Simulation summary

Formula & Space group & Functional & Result \\
\hline
Zr$_{4}$CN$_{2}$ & I$\bar{4}$m2, no. 119 & SOGGA & conventional cell volume (Z = 2) 193.1 Å³ \\
Cu$_{2}$MoS$_{4}$ & I$\bar{4}$2m, no. 121 & DFT-PBE & volume of the conventional unit cell (14 atoms) 348.2 Å³; volume per atom 24.87 Å³ \\
SbTeCl & P3m1, no. 156 & DFT-r2SCAN & cell volume V (Z = 1) 97.92 Å³ \\
Sc$_{2}$AlGaO$_{6}$ & Cm, no. 8 & DFT-PBEsol & cell volume V 229.8 Å³; number of atoms in the cell 20 \\
Li$_{5}$PtO$_{5}$ & C2/m, no. 12 & DFT-r2SCAN & volume of the unit cell (Z = 2) 206.1 Å³; volume per atom 9.370 Å³ \\
Cu$_{2}$ZnZrSe$_{4}$ & I$\bar{4}$2m, no. 121 & DFT-PBEsol & cell volume 360.9 Å³; number of formula units Z 2 \\
HgZn$_{2}$S$_{3}$ & Imm2, no. 44 & r²SCAN+rVV10 & unit cell volume (Z = 2) 254.0 Å³; volume per atom 21.17 Å³ \\
Pb$_{2}$AlNbO$_{6}$ & Fm$\bar{3}$m, no. 225 & DFT (LDA) & cell volume (Z = 4) 464.6 Å³ \\